Simulation summary

We ran r2SCAN on Ba3GaN3HF (space group Cc) and found that its unit cell volume (36 atoms) is 654.8 Å³.

When MoRu (space group P-6m2) is calculated with optPBE-vdW, the unit cell volume is 29.78 Å³ and the number of formula units Z is 1.

When Li3SmCl6 (space group R3) is calculated with r2SCAN+rVV10, the unit cell volume (hexagonal axes, Z = 3) is 648.9 Å³ and the volume per atom is 21.63 Å³.

When SrSn2O3 (space group Cmcm) is calculated with r2SCAN, the unit cell volume is 452.7 Å³ and the number of atoms in the cell is 24.

We ran PET-OMat-S (machine-learned potential) on ε-Co3N and found that its unit cell volume (Z = 2) is 77.18 Å³.

We ran BLYP on NdTe2 (space group P4/nmm) and found that its unit cell volume (6 atoms) is 200.6 Å³ and its volume per atom is 33.43 Å³.

When rock-salt VC (space group Fm-3m) is calculated with r2SCAN, the unit cell volume is 71.59 Å³, the number of atoms in the cell is 8 and the volume per atom is 8.949 Å³.

We ran r2SCAN+rVV10+SOC on CaZnBr2 (space group R-3m) and found that its unit cell volume (hexagonal axes) is 418.0 Å³ and its number of formula units Z is 3.

We ran r2SCAN on Bi4Ge3Se6S6 (space group R3c) and found that its unit cell volume (hexagonal axes) is 2951 Å³ and its number of formula units Z is 6.

We ran r2SCAN+rVV10 on LiOH (space group P63mc) and found that its unit cell volume is 52.68 Å³, its number of atoms in the cell is 6 and its volume per atom is 8.780 Å³.

When Li3Ti4Pd2Pt2In3Sn (space group Cm) is calculated with r2SCAN+rVV10, the unit cell volume is 493.2 Å³ and the number of formula units Z is 2.

We ran r2SCAN on KMnCO3F (space group P-6m2) (remark: not the ground state) and found that its unit cell volume (Z = 1) is 91.14 Å³.

We ran PBE+D3(BJ) on In6Ga6TeS2Se9 (space group P31m) and found that its unit cell volume is 649.1 Å³ and its number of formula units Z is 1.

We ran r2SCAN on Fe6AlSi (space group P4/mmm) and found that its unit cell volume is 93.60 Å³ and its number of atoms in the cell is 8.

We ran HSE06 on ScBiS3 (space group R3c) and found that its unit cell volume (hexagonal axes) is 719.2 Å³, its number of atoms in the cell is 30 and its volume per atom is 23.97 Å³.

When LaCuAuGe2 (space group I-4m2) is calculated with r2SCAN, the unit cell volume (Z = 2) is 195.4 Å³.